Task: estimate the r2SCAN meta-GGA result for LaAg4In (No. 216).
Answer: unit cell volume 508.1 Å³ and number of formula units Z 4

Task: estimate the HSE06+D3 result for NaInTe2 (No. 140).
Answer: unit cell volume (Z = 4) 456.2 Å³ and volume per atom 28.51 Å³

Q: What does PET-OMAD-S (machine-learned potential) give for WTiO4 (Cmmm)?
A: The cell volume (Z = 2) is 128.8 Å³ and the volume per atom is 10.74 Å³.

Task: estimate the DFT (PBE) result for Zr2Co (No. 140).
Answer: unit cell volume 221.3 Å³ and number of atoms in the cell 12

Task: estimate the DFT (PBEsol) result for Ag4In4Se5S3 (No. 1).
Answer: unit-cell volume (16 atoms) 415.1 Å³

Q: What does r2SCAN+rVV10 give for CuInGeS4 (I-4)?
A: The cell volume V is 306.6 Å³, the number of atoms in the cell is 14 and the volume per atom is 21.90 Å³.

Q: What does RPBE give for Sc2InAlO6 (R3)?
A: The cell volume V (hexagonal axes) is 351.4 Å³ and the number of formula units Z is 3.

Q: What does r2SCAN meta-GGA give for Mn2FeB2 (P4/mbm) (remark: doubtful)?
A: The volume of the unit cell (Z = 2) is 89.29 Å³.

Q: What does r2SCAN meta-GGA give for Co3Ni4B3 (P63mc)?
A: The cell volume (20 atoms) is 179.8 Å³.

Q: What does r2SCAN meta-GGA give for TaMo4 (No. 139)?
A: The unit cell volume (10 atoms) is 160.7 Å³ and the volume per atom is 16.07 Å³.

Task: estimate the r2SCAN meta-GGA result for Cs2AgAuTe2 (No. 187).
Answer: unit cell volume 224.0 Å³, number of formula units Z 1 and volume per atom 37.34 Å³

Q: What does r2SCAN+rVV10 give for Pt3Au2Cu (No. 164)?
A: The volume of the conventional unit cell (6 atoms) is 91.37 Å³.

Task: estimate the r2SCAN+rVV10 result for Li7NbO6 (No. 1).
Answer: unit cell volume 124.0 Å³, number of formula units Z 1 and volume per atom 8.860 Å³

Q: What does r2SCAN meta-GGA give for LaPd2VO6 (No. 2)?
A: The volume of the unit cell is 1144 Å³ and the number of formula units Z is 8.

Task: estimate the rVV10 result for TiFeI6 (No. 146).
Answer: unit cell volume (hexagonal axes) 834.0 Å³ and number of atoms in the cell 24

Q: What does DFT (PBEsol) give for HfTi5In2 (No. 65)?
A: The unit-cell volume is 290.2 Å³ and the number of formula units Z is 2.

Q: What does r2SCAN+SOC give for Lu2PdAg (No. 123)?
A: The unit cell volume (Z = 1) is 83.89 Å³.

Q: What does r2SCAN meta-GGA give for Cs3Ag (No. 187)?
A: The unit cell volume is 1105 Å³, the number of formula units Z is 3 and the volume per atom is 92.11 Å³.

Task: estimate the DFT (PBEsol) result for LaY2Fe2Ni7 (No. 5).
Answer: cell volume 345.3 Å³ and number of atoms in the cell 24

Task: estimate the DFT (PBEsol) result for Fe3Co4Ga2 (P-3m1).
Answer: unit cell volume (Z = 1) 100.9 Å³

Q: What does r2SCAN meta-GGA give for NaHfO(PO4) (No. 15)?
A: The volume of the conventional unit cell is 403.8 Å³, the number of formula units Z is 4 and the volume per atom is 12.62 Å³.

Task: estimate the r2SCAN meta-GGA result for MgNi6Al8 (No. 148).
Answer: conventional cell volume (hexagonal axes) 621.0 Å³ and number of atoms in the cell 45

Q: What does AM05 give for HfZr3O8 (No. 115)?
A: The unit cell volume is 133.1 Å³, the number of formula units Z is 1 and the volume per atom is 11.09 Å³.

Q: What does r2SCAN meta-GGA give for SrCaB4C4 (No. 97)?
A: The unit cell volume (20 atoms) is 226.1 Å³.